Computed values

formula	space group	theory	result
tetragonal TiVMoCo	No. 99	r²SCAN	plasma frequency 3.39 eV; root-mean-square Fermi velocity 2.90 ×10⁵ m/s; ρ0 × λ 14.3 ×10⁻¹⁶ Ω m²; minimum plasma frequency 2.58 eV; largest principal plasma frequency 3.74 eV; ρλ product along the best axis 11.4 ×10⁻¹⁶ Ω m²
VCoB3	Cmcm	r²SCAN	plasma frequency 3.63 eV; root-mean-square Fermi velocity 3.39 ×10⁵ m/s; ρ0 × λ 13.8 ×10⁻¹⁶ Ω m²; minimum plasma frequency 2.70 eV; largest principal plasma frequency 4.11 eV; ρλ product along the best axis 10.6 ×10⁻¹⁶ Ω m²
cubic Hf3NiAl2N	No. 227	r²SCAN	plasma frequency 1.63 eV; root-mean-square Fermi velocity 2.75 ×10⁵ m/s; ρ0 × λ 53.3 ×10⁻¹⁶ Ω m²
orthorhombic CuNiSnS4	No. 74	r²SCAN	plasma frequency 1.61 eV; root-mean-square Fermi velocity 2.48 ×10⁵ m/s; ρ0 × λ 51.3 ×10⁻¹⁶ Ω m²; minimum plasma frequency 1.46 eV; largest principal plasma frequency 1.80 eV; ρλ product along the best axis 39.5 ×10⁻¹⁶ Ω m²
rhombohedral PuCdPN	No. 166	r²SCAN	plasma frequency 0.66 eV; root-mean-square Fermi velocity 1.31 ×10⁵ m/s; ρ0 × λ 184 ×10⁻¹⁶ Ω m²; minimum plasma frequency 0.12 eV; largest principal plasma frequency 0.81 eV; ρλ product along the best axis 126 ×10⁻¹⁶ Ω m²
tetragonal FeCoAl2	No. 123	r²SCAN	plasma frequency 4.63 eV; root-mean-square Fermi velocity 4.72 ×10⁵ m/s; ρ0 × λ 11.4 ×10⁻¹⁶ Ω m²; minimum plasma frequency 4.38 eV; largest principal plasma frequency 5.09 eV; ρλ product along the best axis 8.99 ×10⁻¹⁶ Ω m²
trigonal ScRh3Sn2	No. 164	r²SCAN	plasma frequency 4.45 eV; root-mean-square Fermi velocity 4.50 ×10⁵ m/s; ρ0 × λ 11.9 ×10⁻¹⁶ Ω m²; minimum plasma frequency 3.69 eV; largest principal plasma frequency 4.78 eV; ρλ product along the best axis 10.4 ×10⁻¹⁶ Ω m²
rhombohedral ZrNi3	No. 166	r²SCAN	plasma frequency 2.36 eV; root-mean-square Fermi velocity 2.87 ×10⁵ m/s; ρ0 × λ 36.4 ×10⁻¹⁶ Ω m²; minimum plasma frequency 2.22 eV; largest principal plasma frequency 2.63 eV; ρλ product along the best axis 24.3 ×10⁻¹⁶ Ω m²